PBEsol run on B1 Ba1 N3 Sr2 (P4/mmm, tetragonal) finished: conventional cell volume (7 atoms) = 130.2 Å³
PBEsol+U run on cubic BaZrO3 (Pm-3m) finished: conventional cell volume (Z = 1) = 73.07 Å³, volume per atom = 14.61 Å³
r2SCAN run on Li2 Se4 Sn1 Th1 (P2/m, monoclinic) finished: unit-cell volume (8 atoms) = 200.6 Å³
PBEsol run on SrLaYF8 (C2) finished: cell volume V = 307.2 Å³, number of formula units Z = 2